First-principles data

1. YMg2 [Fd-3m]: r2SCAN meta-GGA mean interband ε2 from 800 to 2500 nm 37
2. LaRuSn2 [Cmcm, no. 63]: r2SCAN meta-GGA mean interband ε2 from 800 to 2500 nm 26
3. RhInGa2 [Cmcm]: r2SCAN meta-GGA mean interband ε2 from 800 to 2500 nm 32
4. SrGa2Ge2 [P-3m1, no. 164]: r2SCAN meta-GGA mean interband ε2 from 800 to 2500 nm 5.7